formula; symmetry; functional; result
orthorhombic KO(110)/6H SiC(10-10) interface; -; r²SCAN+rVV10 with HSE06 band edges; "VBM of KO relative to SiC -1.26 eV; CBM of KO relative to SiC 0.06 eV"
Mg₅Ni₃O₈; R-3m; r²SCAN+U and HSE06; "electronic part of the relative permittivity (ε_el) 3.57; ionic dielectric constant ε_ion 6.54; n 1.89; Δn 0.013; reflectance in the transparent region below the gap 0.095; high-frequency polarizability α_∞ 16.3 Å³ per formula unit"